compound; symmetry; theory; long-wavelength limit of the optical refractive index n∞; ε∞; refractive index at 589 nm; zero-frequency electronic birefringence Δn(0); birefringence Δn at 589 nm; photon energy at which the direct absorption coefficient reaches 1 μm⁻¹ [eV]
Mn3Si2Te6; P-31c; r2SCAN+rVV10 shifted to the HSE06 gap; 3.16; 9.97; 3.91; 0.242; 0.313; 2.01